Calculated properties

When Sc2InSn [P4/mmm] is calculated with DFT-r2SCAN, the ω_p is 4.38 eV, the rms Fermi velocity ⟨v_F²⟩^(1/2) is 5.38 ×10⁵ m/s, the λ × ρ_0 is 14.9 ×10⁻¹⁶ Ω m², the ħω_p,min is 3.79 eV, the max. plasma freq. is 4.65 eV and the best-axis ρλ is 13.7 ×10⁻¹⁶ Ω m².